Simulation summary

Within HSE06, with r²SCAN's spin-orbit correction, NaLiTe (space group Pnma) (wavelength: 230, thickness: 2000, diameter: 80, bias: 5, gap: HSE06, bands: semilocal) is found to have a calculated band gap in the photodiode of 3.24 eV.
P3Pd2S (space group C2/c, No. 15) (wavelength: 630, thickness: 500, diameter: 5, bias: 0, gap: HSE06, bands: semilocal) was studied in HSE06, with r²SCAN's spin-orbit correction, where its calculated band gap in the photodiode equals 1.47 eV.
zirconium molybdate (ZrMo2O8) (space group C2/m, No. 12) (wavelength: 213, thickness: 1000, diameter: 30, bias: 2, gap: HSE06, bands: semilocal) was studied in HSE06, with r²SCAN's spin-orbit correction, where its calculated band gap in the photodiode equals 4.29 eV.